We ran EAM (force field) on Ta3Ag2 [Fmmm, no. 69] (remark: doubtful: it relaxed to a cell whose proportions differ from the given one's by over 8%) and found that its cell volume (20 atoms) is 365.9 Å³.